First-principles data

Bi10O24Se3 in C2, #5; DFT-r2SCAN; density ρ: 7.86 g/cm³
glassy GaGeSbTe (atomic ratio Ga:Ge:Sb:Te = 17:6:27:50); r²SCAN+rVV10 (remark: a learned potential made the glass); density ρ: 5.66 g/cm³